DFT results

| crystal | symmetry | system | theory | remark | result |
|---|---|---|---|---|---|
| Ti₆O | P-31m | -1.2% equibiaxial strain in (11-20) | PBEsol+DMFT | - | highest long-lived on-site d-electron moment in the paramagnetic (PM) phase 0.123 μ_B; largest instantaneous d-electron local moment 1.650 μ_B; effective mass enhancement 1.240 |
| SrAu2Ga | R-3m | - | vdW-DF2 | doubtful: it relaxed to a cell whose proportions differ from the given one's by over 8% | lowest zone-center optical phonon frequency (negative if imaginary) 60.32 cm-1 |
| NiPdTi₂Si₄ | Pm | - | r2SCAN+rVV10 | - | atomic volume 13.5 Å^3/atom |
| Bi₂Zr₃Hf | Cmmm | - | DFT (r2SCAN) | - | magnitude of the Bi quadrupole coupling constant 218 MHz; highest zero-field quadrupole resonance frequency of the Bi nuclei 34.3 MHz |